Calculated properties

At the r2SCAN+rVV10 level, WTe2 in Pnnm shows a density of 10.24 g/cm³, an energy above competing phases of 251 meV/atom, a cohesive energy of 4.33 eV/atom and a states at Fermi level of 0.31 per eV per atom. Experiment gives WTe2 (orthorhombic, Pmn21) a density of 9.43 g/cm³ (298 K).
According to r2SCAN+rVV10, tetragonal Pb2MnFeO6 in I4mm has a density of 8.78 g/cm³, a cohesive energy of 4.72 eV/atom and a states at Fermi level of 0.34 per eV per atom.
At the DFT (r2SCAN) level, orthorhombic VNiBe in Pnma shows a density of 6.32 g/cm³, an energy above competing phases of 100 meV/atom, a cohesive energy of 4.59 eV/atom and a states at Fermi level of 0.44 per eV per atom.
At the DFT (r2SCAN) level, rhombohedral YbZrO3 in R-3 shows a density of 7.60 g/cm³, an energy above competing phases of 34 meV/atom and a cohesive energy of 6.79 eV/atom.
At the DFT (r2SCAN) level, monoclinic Ba2Al2ThO7 in C2/c shows a density of 5.94 g/cm³, an energy above competing phases of 48 meV/atom and a cohesive energy of 6.51 eV/atom.
At the DFT (r2SCAN) level, hexagonal LaPdAl in P-62m shows a density of 6.84 g/cm³, an energy above competing phases of -18 meV/atom, a cohesive energy of 4.71 eV/atom and a states at Fermi level of 0.69 per eV per atom.
According to DFT-PBE, Cs2Mg2FeTe4 in Ibam has a density of 4.32 g/cm³, an energy above competing phases of 23 meV/atom and a cohesive energy of 2.88 eV/atom.
According to DFT-PBEsol, zinc-blende cadmium(II) selenide in F-43m has a density of 5.626 g/cm³, a mean distance to the nearest neighbour of 2.637 Å, a lattice constant a of 6.091 Å and a mean distance from the Se site to its 4 nearest neighbours of 2.637 Å. Experiment gives CdSe (F-43m) a density of 5.74 g/cm³ (zincblende, 300 K) and a = 6.05 Å (cubic, 300 K).
At the DFT (r2SCAN) level, rhombohedral TlBiCd2O6 in R3 shows a density of 8.74 g/cm³, an energy above competing phases of -27 meV/atom and a cohesive energy of 3.41 eV/atom.
According to DFT (r2SCAN), HfB2O5 in I41/amd has a density of 5.32 g/cm³, an energy above competing phases of 98 meV/atom and a cohesive energy of 7.06 eV/atom.
At the vdW-DF3-opt2 level, GeSb2As2Te4 in P3m1 shows a density of 6.36 g/cm³, an energy above competing phases of 43 meV/atom and a states at Fermi level of 0.02 per eV per atom.
According to r2SCAN+rVV10, orthorhombic TiOCl (titanium(III) oxide chloride) in Pmmn has a density of 3.26 g/cm³, an energy above competing phases of 5 meV/atom and a cohesive energy of 5.70 eV/atom. As measured, it has a density of 3.14 g/cm³ (orthorhombic).
At the DFT-PBE level, tetragonal TaW2ReOs4B2 in P4/mbm shows a density of 18.62 g/cm³, an energy above competing phases of 168 meV/atom, a cohesive energy of 8.01 eV/atom and a states at Fermi level of 0.36 per eV per atom.
At the r2SCAN+rVV10 level, Na2SrBi2O5 in P1 shows a density of 6.44 g/cm³ and a cohesive energy of 4.18 eV/atom.
At the DFT (r2SCAN) level, tetragonal TlBF4 (thallium(I) tetrafluoroborate) in I4_1/amd shows a density of 5.35 g/cm³, an energy above competing phases of -138 meV/atom and a cohesive energy of 4.75 eV/atom.
At the r2SCAN+rVV10 level, orthorhombic KNiCoSe2 in C222 shows a density of 5.15 g/cm³, an energy above competing phases of 26 meV/atom, a cohesive energy of 3.87 eV/atom and a states at Fermi level of 0.15 per eV per atom.
At the r2SCAN+rVV10 level, orthorhombic potassium calcium trichloride shows a density of 2.21 g/cm³, an energy above competing phases of -6 meV/atom and a cohesive energy of 4.04 eV/atom. Measurements on it find a density of 2.155 g/cm³ (chlorocalcite, X-ray cell).
According to DFT (r2SCAN), orthorhombic Rb2HfP2 in Ibam has a density of 3.99 g/cm³, an energy above competing phases of -38 meV/atom and a cohesive energy of 3.78 eV/atom.
At the DFT (r2SCAN) level, tetragonal NbMoO4 in I4_1md shows a density of 6.13 g/cm³, an energy above competing phases of 48 meV/atom, a cohesive energy of 6.33 eV/atom and a states at Fermi level of 0.18 per eV per atom.
At the DFT (r2SCAN) level, hexagonal LiYPd in P-62m shows a density of 5.57 g/cm³, a cohesive energy of 3.85 eV/atom and a states at Fermi level of 0.632 per eV per atom.
At the r2SCAN+rVV10 level, cubic NaLiBa2F6 in Fm-3m shows a density of 5.21 g/cm³, an energy above competing phases of 36 meV/atom and a cohesive energy of 5.01 eV/atom.
According to DFT (r2SCAN), Li3B5O9 in P21 has a density of 2.98 g/cm³, an energy above competing phases of 52 meV/atom and a cohesive energy of 6.13 eV/atom.
According to DFT-PBE, LiB6 in Fm-3m has a density of 2.17 g/cm³ and a cohesive energy of 5.54 eV/atom.
At the DFT (r2SCAN) level, tetragonal K2HgSnTe4 in I-42m shows a density of 5.36 g/cm³, an energy above competing phases of -15 meV/atom and a cohesive energy of 2.51 eV/atom.